Simulation summary

Task: estimate the r2SCAN result for ZrAuAg2 (Pmm2, no. 25).
Answer: unit-cell volume 74.54 Å³ and number of atoms in the cell 4

Task: estimate the PBE+D3(BJ) result for Ga8Te3Se3S2 (Cm, no. 8).
Answer: unit-cell volume 834.6 Å³ and number of formula units Z 2

Q: What does PBEsol give for Ba2PdCuP2 (P-6m2, no. 187)?
A: The unit-cell volume (Z = 1) is 138.1 Å³ and the volume per atom is 23.02 Å³.

Q: What does r2SCAN give for AgSiF6 (P21, no. 4)?
A: The unit-cell volume (Z = 2) is 258.2 Å³.

Q: What does PET-OMat-S (machine-learned potential) give for Ru (Im-3m)?
A: The unit-cell volume (2 atoms) is 28.59 Å³.

Q: What does r2SCAN give for Er3Cu4Sn4 (Immm, no. 71)?
A: The unit-cell volume is 442.0 Å³ and the number of atoms in the cell is 22.

Task: estimate the r2SCAN+rVV10 result for LuAg3Br6 (P2/m, no. 10).
Answer: unit-cell volume (80 atoms) 2232 Å³

Q: What does r2SCAN give for BaCu4Se3 (P4/mmm, no. 123)?
A: The unit-cell volume (8 atoms) is 155.5 Å³.